DFT results

Task: estimate the r2SCAN meta-GGA result for the neutral Co(Sr) defect in melilite-type Sr2CoGe2O7 (48-atom cell, chemical potentials of the pure elements).
Answer: defect formation enthalpy ΔH_f 6.65 eV

Task: estimate the r2SCAN meta-GGA result for antiperovskite Co3SnC.
Answer: theoretical energy gap 0.00 eV

Task: estimate the r2SCAN+rVV10 result for C8H7CoN3OS2 (P-1, #2).
Answer: bulk/shear modulus ratio 2.74, longitudinal wave velocity 3.67 km/s, speed of sound (transverse waves) 1.82 km/s, average acoustic velocity 2.04 km/s, θ_Debye 267 K and minimum lattice thermal conductivity 0.79 W/m·K

Q: What does r2SCAN meta-GGA give for Pr2Pd2Cd (P4/mbm)?
A: The unscreened Drude plasma energy is 3.62 eV, the lowest bulk plasmon energy is 10.61 eV, the plasmonic figure of merit −ε′/ε″ at 633 nm is 0.19, the total solar absorptance of an opaque surface is 41 %, the visible transmittance T_vis at a film thickness of 10 nm is 31 % and the spectral width of the hyperbolic regime is 0.00 eV.

Q: What does r2SCAN meta-GGA give for TaOs4Al3 (I4/mmm, #139)?
A: The net magnetization is 0.00 μ_B/atom.

Q: What does r2SCAN meta-GGA give for double perovskite Ba2CaReO6 (Fm-3m, #225)?
A: The Ba 5d PDOS at E_F (states/eV/Ba atom) is 0.094, the Ca 3d PDOS at E_F (states/eV/Ca atom) is 0.10, the Re 5d PDOS at E_F (states/eV/Re atom) is 1.91 and the O 2p PDOS at E_F (states/eV/O atom) is 0.19.

Q: What does DD-RSH-CAM with spin-orbit coupling give for BaAg2SnS4 (I222, #23)?
A: The offset of the lowest direct gap above the band gap calculated with DD-RSH-CAM is 0.64 eV.

Q: What does HSE06 hybrid DFT give for BeZnSi2As4 (I-4, #82)?
A: The theoretical energy gap is 1.77 eV.

Q: What does r2SCAN meta-GGA give for CaPt2ZnSi2 (P-3m1)?
A: The lightness (L*) is 81, the CIELAB red-green coordinate a* is 1, the b* is 12 and the C* (CIELAB color) is 12.

Q: What does r2SCAN+rVV10 give for the ScV3O9 (10-1) surface (C2/c, #15)?
A: The surface ionization potential (IP) is 8.24 eV.

Q: What does r2SCAN+rVV10 give for SiBAsO6 (P21) (remark: or more)?
A: The largest principal effective mass of holes is 50 m0.

Q: What does r2SCAN meta-GGA give for PtCu5Au4 (P4/mmm, #123)?
A: The ρ × λ (worst axis) is 11.7 ×10⁻¹⁶ Ω m².